Formula; Symmetry; Method; Result
C22H18Ag4N4O8; P-1; r²SCAN+rVV10; "nearest-neighbour bond length d(C–H) 1.08 Å; nearest-neighbour bond length d(C–O) 1.24 Å; nearest-neighbour bond length d(C–N) 1.33 Å; closest C–C contact distance 1.39 Å; nearest-neighbour bond length d(Ag–N) 2.20 Å"
SrMnAs2; P4/nmm, no. 129; r²SCAN; "imaginary part of the interband dielectric function at 3 eV 7.7; imaginary part of the interband dielectric function at 5 eV 8.0"